1. CaFeSn(PO4)3 in R3c, at 300 K: r²SCAN+U isochoric heat capacity 2.09 MJ/(m³ K)
2. BaP2O6 in No. 14, 300 K: r2SCAN meta-GGA isochoric heat capacity 1.93 MJ/(m³ K)
3. Mn2Os(CN)6 in No. 162, 300 K: r2SCAN meta-GGA isochoric heat capacity 2.03 MJ/(m³ K)